Crystal  Symmetry  Theory  Result
Pd2Ge  P6_3/mmc, hexagonal  PET-OMAD-S (machine-learned potential)  unit cell volume 87.47 Å³; number of formula units Z 2
Cd2Al8As7PS2  Pm  GGA-PBEsol  cell volume 458.7 Å³; number of formula units Z 1; volume per atom 22.93 Å³
Be2SnGeP4  I-4, tetragonal  r²SCAN  cell volume V 299.2 Å³; number of atoms in the cell 16
HfZr2SiO8  Amm2  MACE-MPA-0 (machine-learned potential)  volume of the conventional unit cell 268.1 Å³; number of atoms in the cell 24
KLiSb2Se4  Cmcm, orthorhombic  r2SCAN+rVV10  volume of the unit cell 836.2 Å³; number of formula units Z 4
CrPt4  I4/m, tetragonal  r²SCAN  conventional cell volume (Z = 2) 150.2 Å³; volume per atom 15.02 Å³
Mg4Ag3Ga  P4/mmm  HSE  volume of the conventional unit cell (8 atoms) 148.5 Å³; volume per atom 18.57 Å³
BeMg2ZnS4  C2, monoclinic  SOGGA11  unit cell volume 319.5 Å³; number of atoms in the cell 16
PtNiGeSi  Pmm2  LDA  unit cell volume (Z = 1) 53.58 Å³; volume per atom 13.39 Å³
La6AlPb  P4/mmm  GGA-PBEsol  cell volume 240.2 Å³; number of formula units Z 1; volume per atom 30.03 Å³
TiCo2NiSi2  P2_1/m, monoclinic  r²SCAN  cell volume V (Z = 2) 140.7 Å³
Ti4MoCu3  P4/mmm, tetragonal  MACE-MPA-0 (machine-learned potential)  volume of the conventional unit cell 119.3 Å³; number of atoms in the cell 8; volume per atom 14.91 Å³
PtSi  P4/nmm, tetragonal  r²SCAN  volume of the unit cell 58.12 Å³; number of atoms in the cell 4
LaDyTi2O5S2  C2/m, monoclinic  r²SCAN  cell volume 683.8 Å³; number of atoms in the cell 44
GaPO4  I-4  PET-OMat-S (machine-learned potential)  unit cell volume (12 atoms) 187.7 Å³
Sr4Ni3Sb  Pmm2, orthorhombic  r²SCAN  unit cell volume 223.8 Å³; number of atoms in the cell 8
NbVB8  C2/m, monoclinic  GAM  unit cell volume 162.3 Å³; number of atoms in the cell 20
α-MgH2  P4_2/mnm, tetragonal  LAK  conventional cell volume (Z = 2) 60.42 Å³
FeVBO4  Pnma, orthorhombic  PBE+U  volume of the unit cell 290.1 Å³; number of atoms in the cell 28
LuInGa2O6  Cm, monoclinic  GGA-PBE  volume of the unit cell 258.3 Å³; number of atoms in the cell 20
Zr5MnAl3  P63/mcm  r²SCAN  unit cell volume 352.6 Å³; number of formula units Z 2
Pd2ZnAl  P4/mmm, tetragonal  r²SCAN  cell volume (4 atoms) 56.24 Å³
Ta3B2S  P6_3/mmc, hexagonal  GGA-PBEsol  unit cell volume 156.8 Å³; number of formula units Z 2
pyrochlore Nd2Zr2O7  -  GGA-PBE  unit cell volume 1247 Å³; number of formula units Z 8; volume per atom 14.17 Å³